Computed values

| crystal | space group | system | theory | remark | result |
|---|---|---|---|---|---|
| P2Se7 | P21/c | - | r2SCAN+rVV10 | - | electron occupation of the 3p subshell per phosphorus atom 3.0; electron occupation of the 4p subshell per selenium atom 4.2; barycentre of the filled part of the Se 4p band referenced to the valence band edge E_v -2.72 eV |
| MgTe | F-43m | interstitial Li | DFT-HSE06 | - | (+/0) charge transition level above the VBM 3.28 eV; (+/0) charge transition level below the CBM 0.05 eV |
| SnSiP3 | Pnma | - | DFT-r2SCAN | - | bulk elastic modulus 63 GPa |
| orthorhombic InMn5Rh6 | Immm, #71 | - | DFT-r2SCAN | - | Mn 3d partial density of states at the Fermi level per eV per Mn atom 0.34; Rh 4d partial density of states at the Fermi level per eV per Rh atom 0.69; In 5s partial density of states at the Fermi level per eV per In atom 0.043; In 5p partial density of states at the Fermi level per eV per In atom 0.24 |
| tetragonal BaGe3Pd | I4mm, #107 | at 1 GPa | SCAN | - | mean density of states in a window of roughly ±0.2 eV centred on E_F 0.363 states/eV per atom |
| rhombohedral Rh4Y3 | R-3, #148 | - | DFT-r2SCAN | - | nearest-neighbour Y–Rh distance 2.77 Å; shortest Rh–Rh bond length 2.89 Å |
| rhombohedral CrFe3Nb2 | R-3m, #166 | neutral Cr monovacancy, 24-atom cell, from the pure elements | DFT-r2SCAN | doubtful: the cells may be in different spin or electronic states, so their differences needn't come from the stated change | ΔE_f -1.25 eV |
| a-Si0.57Hf0.29Pb0.14O1.86 | - | - | r2SCAN with HSE06's shift | a learned potential made the glass | computed Tauc gap 5.070 eV; n(633 nm) 1.758 |
| Cu5In | P4/mmm | - | DFT-r2SCAN | - | electric field gradient V_zz at In -3.33 ×10²¹ V/m²; asymmetry parameter of the electric field gradient at In 0.00; absolute value of the nuclear quadrupole coupling constant of indium 62.2 MHz; highest-frequency In NQR line 10.4 MHz |
| monoclinic CuNbO40Pb7Ti15 | Cm, #8 | - | r2SCANh | - | computed band gap 2.59 eV |
| Hf4TiSSe9 | Cm | - | rev-vdW-DF2 | doubtful: the gap is so narrow that the bands may be crossed or inverted | computed minimum direct energy gap 0.160 eV |
| orthorhombic Ge6NiY2 | Amm2, #38 | - | DFT-r2SCAN | - | electric field gradient V_zz at Ni -3.10 ×10²¹ V/m²; asymmetry parameter of the electric field gradient at Ni 0.37; absolute value of the nuclear quadrupole coupling constant of nickel 12.1 MHz; highest-frequency Ni NQR line 6.21 MHz |
| L21 Co2SnZr | - | - | DFT-r2SCAN | - | real relative permittivity (n² − k²) at 633 nm 28; imaginary part of the dielectric function at 633 nm 19 |
| tetragonal AgPt2V | P4/mmm, #123 | - | DFT-r2SCAN | - | total magnetic moment per atom 0.00 Bohr magnetons per atom |
| hexagonal CoNbRu | P6_3/mmc, #194 | - | DFT-r2SCAN | - | absorption cross section per unit volume of a small sphere in water from 400 to 700 nm 7.2 μm²/μm³; absorption cross section per unit volume of a small sphere in water from 700 to 1350 nm 2.9 μm²/μm³ |
| monoclinic MnF3 (manganese(III) fluoride) | C2/c, #15 | start: HSE06 | G₀W₀@HSE06 | - | G₀W₀(HSE06) fundamental gap 4.19 eV; smallest same-spin direct gap from G0W0 on top of HSE06 4.19 eV; CBM exchange splitting (G0W0, HSE06 starting point) 2.38 eV; valence band edge spin splitting (HSE06+G0W0) 3.19 eV |